Simulation summary

Ag2SO3 (P21/c) | r²SCAN | C44 18.1 GPa | C55 11.2 GPa | C66 14.5 GPa | C15 -7.6 GPa | C25 -3.6 GPa | C35 0.2 GPa
C16H10Cl2N2O4 (P21/c) | HSE06 | calculated E_gap 1.81 eV
ScLiP2O7 (P21), at 600 K | r²SCAN | cutoff frequency for 50% of the phonon heat transport in 100 nm grains 64 cm^-1 | cutoff frequency for 90% of the phonon heat transport in 100 nm grains 307 cm^-1
Mn3Co5 (Pmm2), +4.5% biaxial strain in the (001) plane | PBEsol (remark: doubtful) | maximum first-shell bond length around cobalt 2.528 Å | relative change in the (001) interplanar spacing -2.544 %